a test of r2SCAN+U's magnetic order (no splitting calculated) run on CrTi2O6 (space group I41md) (remark: not an altermagnet) finished: average altermagnetic spin splitting (HSE06) = 0.000 eV